Simulation summary

[PET-OMat-S (machine-learned potential)] As4Ga2In3Sb (space group R3m): c44 = 16.60 GPa, ν (Hill average) = 0.303, estimated Vickers hardness (empirical correlation) = 3.253 GPa, polycrystalline P-wave velocity = 3.806 km/s, isotropic aggregate VS = 2.025 km/s, Debye temperature from elastic wave velocities = 220.2 K
[PET-OMAD-S (machine-learned potential)] As2HfMgPt2 (space group I-42d): c44 = 47.95 GPa, frequency of the highest optical mode at Γ in the computed cell = 252.1 cm^-1, ν (Hill average) = 0.372, polycrystalline P-wave velocity = 3.867 km/s, isotropic aggregate VS = 1.746 km/s, Debye temperature from elastic wave velocities = 219.7 K
[PBEsol] BaFGeSc (space group P4/nmm), with the lattice vectors of BaScSiF: c44 = 22.64 GPa, ν (Hill average) = 0.277, polycrystalline P-wave velocity = 4.059 km/s, isotropic aggregate VS = 2.256 km/s, Debye temperature from elastic wave velocities = 257.8 K
[EAM (force field)] Pd3Pt2 (space group I4/mmm): c44 = 82.04 GPa, ν (Hill average) = 0.387, polycrystalline P-wave velocity = 4.582 km/s, isotropic aggregate VS = 1.971 km/s, Debye temperature from elastic wave velocities = 270.6 K
[MACE-MPA-0 (machine-learned potential)] LaLiSTe (space group P3m1): c44 = 9.28 GPa, ν (Hill average) = 0.312, polycrystalline P-wave velocity = 3.546 km/s, isotropic aggregate VS = 1.852 km/s, Debye temperature from elastic wave velocities = 198.3 K
[Hartree-Fock] FeLiO6Sn2 (space group R3) (remark: not the ground state): c44 = 76.10 GPa, highest spin moment of any atom = 4.611 μ_B, ν (Hill average) = 0.270, polycrystalline P-wave velocity = 7.031 km/s, isotropic aggregate VS = 3.947 km/s, Debye temperature from elastic wave velocities = 586.4 K
[PET-OMat-S (machine-learned potential)] Al3CoRu2 (space group P4/mmm): c44 = 120.5 GPa, ν (Hill average) = 0.272, polycrystalline P-wave velocity = 6.598 km/s, isotropic aggregate VS = 3.692 km/s, Debye temperature from elastic wave velocities = 520.6 K
[PET-OMat-S (machine-learned potential)] Au2CaSn2Sr (space group P-3m1): c44 = 21.62 GPa, ν (Hill average) = 0.261, polycrystalline P-wave velocity = 3.250 km/s, isotropic aggregate VS = 1.850 km/s, Debye temperature from elastic wave velocities = 206.5 K
[PET-OMat-S (machine-learned potential)] AlPdPrPt (space group P63mc): c44 = 31.74 GPa, ν (Hill average) = 0.339, polycrystalline P-wave velocity = 3.909 km/s, isotropic aggregate VS = 1.931 km/s, Debye temperature from elastic wave velocities = 235.6 K
[PET-OMat-S (machine-learned potential)] Mo3Ta2 (space group I4/mmm): c44 = 68.90 GPa, ν (Hill average) = 0.338, polycrystalline P-wave velocity = 5.144 km/s, isotropic aggregate VS = 2.546 km/s, Debye temperature from elastic wave velocities = 333.3 K
[PET-OMat-S (machine-learned potential)] beta1-F6K2Th: c44 = 14.54 GPa, ν (Hill average) = 0.303, polycrystalline P-wave velocity = 3.814 km/s, isotropic aggregate VS = 2.029 km/s, Debye temperature from elastic wave velocities = 264.7 K
[PET-OMat-S (machine-learned potential)] AuMg2Pt9 (space group P4/mmm): c44 = 75.30 GPa, ν (Hill average) = 0.356, polycrystalline P-wave velocity = 3.902 km/s, isotropic aggregate VS = 1.843 km/s, Debye temperature from elastic wave velocities = 246.6 K
[PBEsol] Fe5Ni (space group P4/mmm) (remark: not the ground state): c44 = 75.36 GPa, highest spin moment of any atom = 2.357 μ_B
[PBEsol] AuInMg (space group F-43m): c44 = 22.97 GPa, ν (Hill average) = 0.364, polycrystalline P-wave velocity = 3.494 km/s, isotropic aggregate VS = 1.615 km/s, Debye temperature from elastic wave velocities = 193.0 K
[HSE06] Cl6GaRu (space group R-3): c44 = 36.99 GPa, highest spin moment of any atom = 0.804 μ_B, ν (Hill average) = 0.226, polycrystalline P-wave velocity = 4.614 km/s, isotropic aggregate VS = 2.747 km/s, Debye temperature from elastic wave velocities = 328.1 K
[MACE-MPA-0 (machine-learned potential)] AlHf4Ni (space group I422): c44 = 40.14 GPa, ν (Hill average) = 0.382, polycrystalline P-wave velocity = 3.891 km/s, isotropic aggregate VS = 1.699 km/s, Debye temperature from elastic wave velocities = 213.5 K
[PET-OMAD-S (machine-learned potential)] AlAu3GaSb5 (space group R3m): c44 = 4.13 GPa, ν (Hill average) = 0.441, polycrystalline P-wave velocity = 2.987 km/s, isotropic aggregate VS = 0.970 km/s, Debye temperature from elastic wave velocities = 107.5 K
[PET-OMat-S (machine-learned potential)] InGa2Al2As5 (space group I-4m2): c44 = 44.44 GPa, ν (Hill average) = 0.256, estimated Vickers hardness (empirical correlation) = 5.218 GPa, polycrystalline P-wave velocity = 4.798 km/s, isotropic aggregate VS = 2.749 km/s, Debye temperature from elastic wave velocities = 311.8 K